Computed values

compound & symmetry & method & result \\
\hline
GaIn₄P₃Sb₂ & Imm2 & hybrid DFT (HSE06) & unit-cell volume (20 atoms) 559.6 Å³ \\
InN₆Sc₂Y₃ & P3m1 & DFT (PBE) & unit cell volume (12 atoms) 160.1 Å³ \\